First-principles data

## Co₆Fe₅Si in Immm
DFT (r2SCAN) results
unit cell volume (24 atoms): 271.4 Å³

## SiC in P-6m2
rev-vdW-DF2 results
cell volume: 55.20 Å³
number of formula units Z: 2
volume per atom: 13.80 Å³

## Be₅Mg₆O₂₄Si₆Zn in P1
DFT (r2SCAN) results
unit cell volume (Z = 1): 451.1 Å³
volume per atom: 10.74 Å³

## IrRhSnZn in F4̄3m
r2SCAN-L results
unit cell volume: 247.1 Å³
number of formula units Z: 4

## C₈H₆Br₄ in P1̄
rVV10 results
cell volume: 258.2 Å³
number of formula units Z: 1
volume per atom: 14.34 Å³

## Mg₃S₄V in R3̄m
r2SCAN+rVV10 results
unit cell volume (hexagonal axes, Z = 3): 409.7 Å³

## AlMn₅Pb₂ in I4/mmm
DFT (r2SCAN) results
remark: doubtful
cell volume V (Z = 2): 290.0 Å³

## NaHfTi2N4 in P3m1
DFT (r2SCAN) results
conventional cell volume: 89.28 Å³
number of formula units Z: 1
volume per atom: 11.16 Å³

## Cu₅NiPt₄ in C2/m
SevenNet-l3i5 (machine-learned potential) results
unit cell volume (20 atoms): 265.8 Å³

## F₆MgSn in P4/mmm
DFT (PBEsol) results
unit cell volume: 131.0 Å³
number of formula units Z: 1

## A15 Cr₃Ir
vdW-DF-cx results
unit cell volume: 98.00 Å³
number of formula units Z: 2

## InGa5P5Sb in P3m1
GFN1-xTB (tight binding) results
unit cell volume (Z = 1): 285.0 Å³

## FeSb2 in I4/mcm
BLYP results
unit cell volume (12 atoms): 266.8 Å³
volume per atom: 22.24 Å³

## Cl₂IW in Cmcm
r2SCAN+U+rVV10 results
unit cell volume: 482.2 Å³
number of atoms in the cell: 16

## MoSi₈Ta₂W in Cmm2
DFT (PBE) results
cell volume V: 340.6 Å³
number of formula units Z: 2

## VPtSi in P63/mmc
DFT (r2SCAN) results
volume of the conventional unit cell: 85.84 Å³
number of atoms in the cell: 6

## Ba8CoFe3S16 in Pm
r2SCAN+rVV10 results
cell volume (28 atoms): 708.7 Å³

## Ga₂Y in P6/mmm
DFT (r2SCAN) results
cell volume: 62.74 Å³
number of formula units Z: 1
volume per atom: 20.91 Å³

## Cd₂Te₅Tl₅ in C2/m
r2SCAN+rVV10 results
unit cell volume: 814.1 Å³
number of atoms in the cell: 24

## H₆PtZn in R3̄
SevenNet-l3i5 (machine-learned potential) results
unit cell volume (hexagonal axes): 242.1 Å³
number of atoms in the cell: 24
volume per atom: 10.09 Å³

## BCrNb in Pnma
DFT (r2SCAN) results
unit-cell volume: 137.3 Å³
number of atoms in the cell: 12

## Mo₄SSe₇ in P3m1
GFN1-xTB (tight binding) results
remark: doubtful: it relaxed to a cell whose proportions differ from the given one's by over 8%
cell volume V (12 atoms): 239.5 Å³

## HgSb₂Si in I4̄2d
r2SCAN+rVV10 results
unit cell volume: 478.1 Å³
number of atoms in the cell: 16

## C₃Si₂W in P3m1
DFT (r2SCAN) results
cell volume V (Z = 1): 67.11 Å³
volume per atom: 11.19 Å³

## C₃Ge₃Si₄ in R3m
DFT (r2SCAN) results
unit-cell volume (hexagonal axes): 449.6 Å³
number of formula units Z: 3

## AlNaNi₂O₆ in Cmcm
r2SCAN+U+rVV10 results
unit cell volume: 444.8 Å³
number of atoms in the cell: 40

## CsO₃Pa in Pm3̄m
r2SCAN+rVV10 results
volume of the unit cell: 86.10 Å³
number of atoms in the cell: 5
volume per atom: 17.22 Å³

## Al₂FeRu in P4/mmm
DFT (r2SCAN) results
unit cell volume: 52.24 Å³
number of formula units Z: 1

## CuKS₃Th in Cmcm
DFT (r2SCAN) results
cell volume V: 602.9 Å³
number of formula units Z: 4
volume per atom: 25.12 Å³

## In2B2PSb3 in R3m
DFT (LDA) results
unit-cell volume (hexagonal axes, 24 atoms): 546.7 Å³

## Pb2ZrTiO6 in P4mm
PET-MAD-S 1.6 (machine-learned potential) results
conventional cell volume: 136.2 Å³
number of atoms in the cell: 10

## GaN₄ScY₂ in R3̄m
MACE-MPA-0 (machine-learned potential) results
cell volume V (hexagonal axes, 24 atoms): 302.3 Å³